AgCd2InS4 (Cm)
functional: r2SCAN+rVV10 and r2SCAN
remark: signs depend on the cell's orientation
e31 component of the piezoelectric stress tensor: 0.35 C m⁻²
e32 component of the piezoelectric stress tensor: -0.05 C m⁻²
e33 component of the piezoelectric stress tensor: -0.21 C m⁻²
e35 component of the piezoelectric stress tensor: 0.05 C m⁻²

ZnSiAsP (I212121)
functional: DFT-r2SCAN
remark: signs depend on the cell's orientation
e14 component of the piezoelectric stress tensor: 0.04 C m⁻²
e25 component of the piezoelectric stress tensor: 0.04 C m⁻²
e36 component of the piezoelectric stress tensor: 0.12 C m⁻²

hexagonal gadolinium indate
functional: DFT-PBEsol
remark: signs depend on the cell's orientation
e15 component of the piezoelectric stress tensor: 0.02 C m⁻²
e31 component of the piezoelectric stress tensor: -0.06 C m⁻²
e33 component of the piezoelectric stress tensor: 0.05 C m⁻²

monoclinic lanthanum dititanate
functional: DFT-r2SCAN
remark: signs depend on the cell's orientation
e34 component of the piezoelectric stress tensor: -0.16 C m⁻²
e36 component of the piezoelectric stress tensor: -0.07 C m⁻²

ZnO (R3m)
functional: DFT-r2SCAN
remark: signs depend on the cell's orientation
e15 component of the piezoelectric stress tensor: -0.50 C m⁻²
e22 component of the piezoelectric stress tensor: 0.24 C m⁻²
e31 component of the piezoelectric stress tensor: -0.59 C m⁻²
e33 component of the piezoelectric stress tensor: 1.17 C m⁻²

Sr2BiInS5 (Cmc21)
functional: r2SCAN+rVV10 and r2SCAN
remark: signs depend on the cell's orientation
e15 component of the piezoelectric stress tensor: 0.58 C m⁻²
e24 component of the piezoelectric stress tensor: 0.21 C m⁻²
e31 component of the piezoelectric stress tensor: 0.20 C m⁻²
e32 component of the piezoelectric stress tensor: 0.32 C m⁻²
e33 component of the piezoelectric stress tensor: 0.03 C m⁻²

InMg2O6W (P1)
functional: r2SCAN+U and HSE06
remark: signs depend on the cell's orientation
e21 component of the piezoelectric stress tensor: -0.47 C m⁻²
e22 component of the piezoelectric stress tensor: 0.17 C m⁻²
e23 component of the piezoelectric stress tensor: -0.09 C m⁻²
e24 component of the piezoelectric stress tensor: 0.30 C m⁻²
e25 component of the piezoelectric stress tensor: -0.16 C m⁻²
e26 component of the piezoelectric stress tensor: 0.34 C m⁻²

ordered CdTe0.5S0.5 (P3m1)
functional: r2SCAN+rVV10 and r2SCAN
remark: signs depend on the cell's orientation
e15 component of the piezoelectric stress tensor: 0.12 C m⁻²
e22 component of the piezoelectric stress tensor: -0.12 C m⁻²
e31 component of the piezoelectric stress tensor: 0.10 C m⁻²
e33 component of the piezoelectric stress tensor: -0.38 C m⁻²

aluminum telluride (Al2Te3) (Cc)
functional: r2SCAN+rVV10 and r2SCAN
remark: signs depend on the cell's orientation
e11 component of the piezoelectric stress tensor: -0.15 C m⁻²
e12 component of the piezoelectric stress tensor: 0.08 C m⁻²
e13 component of the piezoelectric stress tensor: 0.00 C m⁻²
e15 component of the piezoelectric stress tensor: -0.07 C m⁻²
e24 component of the piezoelectric stress tensor: 0.03 C m⁻²
e26 component of the piezoelectric stress tensor: 0.05 C m⁻²

Ca2O9Rb2Si3 (Pc)
functional: DFT-r2SCAN
remark: signs depend on the cell's orientation
e11 component of the piezoelectric stress tensor: 0.26 C m⁻²
e12 component of the piezoelectric stress tensor: 0.04 C m⁻²
e13 component of the piezoelectric stress tensor: 0.09 C m⁻²
e15 component of the piezoelectric stress tensor: 0.07 C m⁻²
e24 component of the piezoelectric stress tensor: -0.34 C m⁻²
e26 component of the piezoelectric stress tensor: 0.03 C m⁻²

GaIrS2Sn (Cm)
functional: DFT-r2SCAN
remark: signs depend on the cell's orientation
e31 component of the piezoelectric stress tensor: -0.08 C m⁻²
e32 component of the piezoelectric stress tensor: 0.10 C m⁻²
e33 component of the piezoelectric stress tensor: -0.21 C m⁻²
e35 component of the piezoelectric stress tensor: -0.14 C m⁻²

MgFe(SeO4)2 (I-4m2)
functional: r2SCAN+U and HSE06
remark: signs depend on the cell's orientation
e15 component of the piezoelectric stress tensor: -0.23 C m⁻²
e31 component of the piezoelectric stress tensor: -0.07 C m⁻²

Cu2S3Si (Cmc2_1)
functional: DFT-r2SCAN
remark: signs depend on the cell's orientation
e15 component of the piezoelectric stress tensor: -0.03 C m⁻²
e24 component of the piezoelectric stress tensor: 0.05 C m⁻²
e31 component of the piezoelectric stress tensor: -0.06 C m⁻²
e32 component of the piezoelectric stress tensor: -0.15 C m⁻²
e33 component of the piezoelectric stress tensor: -0.11 C m⁻²

Zn2MnTaO6 (P1)
functional: r2SCAN+U and HSE06
remark: signs depend on the cell's orientation
e11 component of the piezoelectric stress tensor: 0.25 C m⁻²
e12 component of the piezoelectric stress tensor: -0.15 C m⁻²
e13 component of the piezoelectric stress tensor: -0.27 C m⁻²
e14 component of the piezoelectric stress tensor: -0.11 C m⁻²
e15 component of the piezoelectric stress tensor: 0.03 C m⁻²
e16 component of the piezoelectric stress tensor: -0.03 C m⁻²